Simulation summary

With r2SCAN with HSE06 band edges, we obtain for Se replacing As (SeAs) in CaCuAs (space group P6$_3$/mmc, hexagonal) (under the most favorable growth conditions for the defect) a defect formation energy at mid-gap of 1.92 eV.
Calculations on CsCaP (space group P4/nmm, tetragonal) with optB88-vdW yield a reciprocal of the direction-averaged inverse hole effective mass of 1.154 m0, an isotropic shear modulus μ (Hill approximation) of 13.55 GPa, a Hill-averaged Young's modulus of 34.73 GPa, a c$_{11}$ of 52.30 GPa and a c$_{12}$ of 11.41 GPa.
Calculations on the (11$\bar{2}$0) face of V$_4$InC$_2$Sb (space group P$\bar{6}$m2, hexagonal) (film thickness 7.7 Å) with r²SCAN yield a work function of 4.13 eV.
Calculations on garnet Li$_3$Nd$_3$W$_2$O$_{12}$ with r²SCAN yield an electron effective mass m$_n$* (density of states) of 1.5 m0, a conduction band effective density of states N$_c$ at 300 K of 4.5e+19 cm⁻³, an energy separation to the next conduction band of 0.25 eV, an effective mass of a hole (m*$_h$) of 6.9 m0, a hole density-of-states effective mass of 15 m0 and an effective density of states in the valence band at 300 K of 1.5e+21 cm⁻³.